Calculated properties

According to GW (G0W0 from r2SCAN), AgAu2O4 (space group I41/a) has a distance between the two spins' valence tops of 0.31 eV, a distance between the two spins' conduction bottoms of 1.23 eV, a quasiparticle weight at valence top of 0.69 and a quasiparticle weight at conduction bottom of 0.70.